formula & symmetry & system & method & remark & result \\
\hline
Fm-3m Ac(100) on Fm-3m BaO(100) & - & - & r2SCAN+rVV10 & - & minimum interfacial distance 2.46 Å; dipole potential step across the interface 1.85 eV \\
KCdMnBr5 & C2/c & - & r2SCAN+U+rVV10 & - & atomic volume 31.9 Å³/atom \\
TiW$_2$(101) slab & I4/mmm & 11.9 Å film & DFT-LDA & doubtful: it includes the strain energy of another functional's geometry & surface energy 3.39 J m⁻² \\
Cu$_3$FeS$_4$ & I-42m & - & r2SCAN+SOC & - & spin-only magnetisation 0.25 T \\
TlNbTeO6 & Ima2 & - & r2SCAN meta-GGA & - & energy above the hull (EAH) 0.0 meV atom⁻¹; E$_{coh}$ 4.90 eV per atom; density ρ 6.30 g/cm^3; heat of formation with spin-orbit effects included -1.773 eV per atom \\
C$_{12}$H$_{11}$ClN$_4$O & P-1 & - & HSE06 hybrid DFT & - & calculated minimum direct band gap 3.65 eV; calculated band-gap energy (incl. SOC) 3.60 eV \\
CAl$_4$Cl$_6$O & R3m & at 2 GPa & HSE06+BSE & - & electron–hole binding energy of the lowest direct excitonic state 1.305 eV; first bright exciton energy E$_X$ 2.132 eV \\
amorphous 71.8SiO$_2$-19.2Al$_2$O$_3$-9B$_2$O$_3$ (mol%) & - & - & r2SCAN+rVV10 & a learned potential made the glass & electronic dielectric constant 2.27; static dielectric constant (electronic + ionic) 4.77 \\